First-principles data

C10H11ClO2 (space group P-1, no. 2); r2SCAN+rVV10; bulk elastic modulus: 13 GPa
ZnMnFe4O8 (space group F-43m), at 300 K; r2SCAN+U; phonon thermal conductivity: 18 W m-1 K-1; phonon thermal conductivity of the isotopically pure crystal: 18 W m-1 K-1; phonon thermal conductivity κ_ph in grains of size 100 nm: 7.9 W m-1 K-1; thermal diffusivity of the lattice: 6.1 mm²/s; heat capacity at constant volume (C_v): 2.96 MJ/(m³ K); anharmonic phonon linewidth as a percentage of phonon frequency (weighted by heat capacity): 1.8
SrPd2Bi (space group R-3m); r2SCAN+rVV10; density of states at the Fermi level: 0.53 per eV per atom
CdI2-type magnesium iodide, electron transport; r2SCAN + spin-orbit coupling; peak thermoelectric power factor per relaxation time at 300 K: 22 ×10¹⁰ W/(m K² s); peak thermoelectric power factor per relaxation time at 600 K: 49 ×10¹⁰ W/(m K² s); peak thermoelectric power factor per relaxation time at 900 K: 74 ×10¹⁰ W/(m K² s)
CaCsN3O6 (space group R3, no. 146), electron transport; HSE06 + spin-orbit coupling (remark: The electrons are so heavy that they may hop rather than move in bands, which the calculation assumes); 300 K Seebeck coefficient when doped to 1e+18 carriers per cubic centimeter: -743 μV/K; 300 K Seebeck coefficient when doped to 1e+19 carriers per cubic centimeter: -545 μV/K; 300 K Seebeck coefficient when doped to 1e+20 carriers per cubic centimeter: -348 μV/K; 300 K Seebeck coefficient when doped to 1e+21 carriers per cubic centimeter: -159 μV/K
Co6MgZr5 (space group Immm, no. 71); r2SCAN; product of resistivity and electron mean free path along the least favourable axis: 28.7 ×10⁻¹⁶ Ω m²; spin polarisation of the current: 42 %
La2SnSe (space group I41/amd); r2SCAN+rVV10; stiffness matrix element C11: 142 GPa; stiffness matrix element C12: 17.7 GPa; stiffness matrix element C13: 16.2 GPa; stiffness matrix element C33: 145 GPa; stiffness matrix element C44: 20.1 GPa; stiffness matrix element C66: 23.2 GPa
BrHHfSe (space group R3m, no. 160), atomically thin sheet, layer number N = 1; MACE-MPA-0+D3(BJ) (machine-learned potential); cleaving energy: 0.37 J m-2
fluorite cerium dioxide, temperature: 300; HSE06; phonon thermal conductivity along c at 300 K from Boltzmann transport calculations with the HSE06 hybrid functional: 13.37 W m-1 K-1; vs experiment: thermal conductivity 12.1 W/(m K) (cubic)
Rb4Te2S5 (space group Cm); r2SCAN+rVV10 shifted to the HSE06 gap; real part of the refractive index at 589 nm with the electric field 33° off the a axis: 1.95; index of refraction at 589 nm for light polarized 23° from the c-axis: 2.18; index of refraction for b-polarized light (589 nm): 2.28
spinel zinc ferrite (space group Fd-3m, no. 227); HSE06 with independent particles; electronic dielectric constant ε_∞ (HSE06, IPA): 4.25; α at 193 nm based on the HSE06 electronic structure: 71.38 per μm
AlSc3Te6 (space group Cmc2_1, no. 36); r2SCAN+rVV10; n(Sc 3d) per atom summed over filled states: 1.7; VBM-referenced center of mass of the occupied Sc 3d partial DOS: -2.10 eV; n(Al 3p) per atom summed over filled states: 1.9; n(Te 5s) per atom summed over filled states: 1.7; VBM-referenced center of mass of the occupied Te 5s partial DOS: -11.00 eV; n(Te 5p) per atom summed over filled states: 4.6
GeIrY2 (space group P2_1/m, no. 11); r2SCAN; atomic volume: 22.4 Å³/atom
chromium diselenide (CrSe2) (space group R3m, no. 160); r2SCAN+rVV10; largest magnetic moment from the spin density integrated over an atomic sphere: 2.16 μB
Fe2MoV3 (space group Cmmm, no. 65); r2SCAN + spin-orbit coupling; magnetic anisotropy constant K: 0.045 MJ/m³; magnetocrystalline energy: 0.0044 meV per magnetic atom; spin magnetization μ₀M: 0.20 T
Be3O5Rb4 (space group C2/c, no. 15); r2SCAN; formation enthalpy: -2.16 eV atom⁻¹
Am2GeMoO8 (space group I-4); r2SCAN shifted to the HSE06 gap; computed onset energy in excess of the band gap E_g: 0.16 eV; direct absorption onset at α = 10 μm⁻¹: 2.85 eV; direct-transition absorption coefficient α(589 nm): 0.00 per μm; ideal solar cell efficiency for a 0.5 μm thick absorber with direct absorption only: 11.1 %
InO6Sr2Ta (space group I4/m, no. 87), titanium at the tantalum position (Ti(Ta)), growth conditions giving the lowest defect formation energy; r2SCAN with HSE06 band edges (remark: further charges may be stable; The perfect crystal gains by a distortion that a defect or a carrier set off in another calculation, so it is probably unstable at 0 K, and these numbers are for the undistorted form); defect formation energy of the +1 charge state for E_F at the valence band edge: 0.49 eV; defect formation energy of the 0 charge state for E_F at the valence band edge: 1.47 eV; defect formation energy of the -1 charge state for E_F at the valence band edge: 2.66 eV; defect formation energy of the -2 charge state for E_F at the valence band edge: 8.07 eV
Be3O4Zn (102) (space group I-42m, no. 121), outermost layer O, subsurface ZnBe3O2; r2SCAN; unoccupied surface-state position below the conduction band edge: 0.80 eV; isotropic part of the surface stress tensor (positive for tension): -0.2 N/m
F5Ni3O (space group P1, no. 1); r2SCAN+U shifted to the HSE06 gap; direct absorption onset at α = 1 μm⁻¹: 3.01 eV; computed onset energy in excess of the band gap E_g: 0.15 eV; direct absorption onset at α = 10 μm⁻¹: 3.56 eV; direct-transition absorption coefficient α(589 nm): 0.00 per μm; ideal solar cell efficiency for a 0.5 μm thick absorber with direct absorption only: 3.5 %
N3Pr2Si (space group Cmce, no. 64); r2SCAN; formation enthalpy: -1.44 eV atom⁻¹
F2H2NP (space group P2_1/c, no. 14); r2SCAN+rVV10; conduction-band density-of-states effective mass: 2.4 m0; CB effective density of states at 300 K: 9.5e+19 per cm³; splitting between the lowest and second-lowest conduction bands: 0.00 eV; effective hole mass: 2.3 m0; valence-band density-of-states effective mass: 4.0 m0; valence band effective density of states N_v at 300 K: 2e+20 per cm³
cubic SrTiO3(110) on an orthorhombic Sb2S3(100) substrate; r2SCAN+rVV10 with HSE06 band edges; VBO (film − the substrate): -1.16 eV; CBO (film − the substrate): 0.387 eV
As2LaLi3 (space group P-3m1, no. 164), at 600 kelvin; r2SCAN; lattice thermal conductivity κ_L of an individual 100 nm crystallite along the a axis: 1.5 W m-1 K-1; single-grain lattice thermal conductivity κ_l (b axis, 100 nm grain): 1.5 W m-1 K-1; grain-interior phonon thermal conductivity parallel to c at 100 nm grain size: 1.2 W m-1 K-1